First-principles data

DFT-PBE predicts that tetragonal ZrVN<sub>2</sub> (P4/mmm, tetragonal) (remark: not the ground state) has a magnetic moment of 1.50 μB/formula unit.

DFT-r2SCAN gives tetragonal ZrAgH (P4/nmm, tetragonal) a magnetic moment of 0.00 μB/formula unit.

r2SCAN+D4 predicts that TeSO6 (P-1) has a magnetic moment of 0.00 μB/formula unit.

r2SCAN+rVV10 gives orthorhombic KLi<sub>2</sub>As (Pmmn, orthorhombic) a magnetic moment of 0.00 μB/formula unit.

r2SCANh predicts that orthorhombic NbO<sub>2</sub> (Immm, orthorhombic) has a magnetic moment of 0.00 μB/formula unit.

DFT-r2SCAN gives orthorhombic CrFeB<sub>2</sub> (Pmc2<sub>1</sub>, orthorhombic) a magnetic moment of 3.81 μB/formula unit.

DFT-r2SCAN gives orthorhombic U<sub>3</sub>Fe<sub>4</sub>Ge<sub>4</sub> (Immm, orthorhombic) a magnetic moment of 2.34 μB/formula unit.

r2SCAN+U gives NiMnSn2O6 (R-3) (remark: the magnetic order is undecided) a magnetic moment of 0.00 μB/formula unit.

DFT-r2SCAN gives K2Nb2WO9 (P3m1) a magnetic moment of 0.00 μB/formula unit.

DFT-PBE predicts that B1 CrN (remark: not the ground state) has a magnetic moment of 2.51 μB/formula unit.

r2SCAN+D4 predicts that trigonal Zn<sub>2</sub>SbI (P-3m1, trigonal) has a magnetic moment of 0.00 μB/formula unit.

DFT-r2SCAN predicts that tetragonal FeNiPd<sub>2</sub>As<sub>2</sub> (P-4m2, tetragonal) has a magnetic moment of 0.00 μB/formula unit.